Calculated properties

Crystal	Space group	Case	Method	Result
Ce₄C₂Br₅	Immm, no. 71	-	r2SCAN+rVV10	average Bader volume of Ce 22.0 Å³; average Bader volume of C 15.0 Å³; average Bader volume of Br 34.0 Å³
V-phase Sc₂AlSi₂	-	-	LDA	electronic density of states near the Fermi level (within about 0.4 eV) 0.374 states/eV per atom
CdSc2S4	Fd-3m	-	r2SCAN	cell volume per atom 22.4 Å³/atom
V₅S₆	P3̄1c, no. 163	for T = 300 K	r2SCAN	percentage ratio of third-order to harmonic forces under classical thermal sampling 17; percent of heat-carrying phonon scattering due to four-phonon processes 3